Computed values

[the Boltzmann equation for a metal (on r2SCAN's electron-phonon coupling, with PBEsol's spin-orbit correction)] Lu4Sb3Se (Cmmm, no. 65), spin-orbit: if heavy: intrinsic (phonon-limited) resistivity ρe-ph at T = 300 K (r²SCAN plus SOC correction, if any) = 20.88 uOhm cm, r2SCAN electron-phonon resistivity at 300 K in the lowest-resistivity direction, including any SOC correction = 20.42 uOhm cm, resistivity along the most resistive direction divided by that along the least resistive (r²SCAN, any spin-orbit correction included) = 1.04, electronic mean free path ℓ at T = 300 K from r²SCAN, with any spin–orbit coupling correction included = 13.1 nm, electron momentum relaxation time at 300 K (Drude model) = 16.2 fs, electrical resistivity of a square nanowire 8 nm wide at 300 K (r2SCAN, with any SOC correction) = 38.3 uOhm cm
[phonons alone in r2SCAN, at 300 K] Ga5Zn3La2 (P-4m2, no. 115), spin-orbit: if heavy: intrinsic (phonon-limited) resistivity ρe-ph at T = 300 K (r²SCAN plus SOC correction, if any) = 23.30 uOhm cm, electronic mean free path ℓ at T = 300 K from r²SCAN, with any spin–orbit coupling correction included = 12.6 nm
[phonons alone in r2SCAN, at 300 K] Sc2Mg12N3 (P-3m1), spin-orbit: if heavy: intrinsic (phonon-limited) resistivity ρe-ph at T = 300 K (r²SCAN plus SOC correction, if any) = 13.40 uOhm cm, electronic mean free path ℓ at T = 300 K from r²SCAN, with any spin–orbit coupling correction included = 15.9 nm